According to HSE06, Cs2Nd2(SeO3)(TeO3)I4 in P1 (remark: 4f levels left out) has a calculated direct band gap of 4.21 eV and a calculated E_g (with SOC) of 3.87 eV.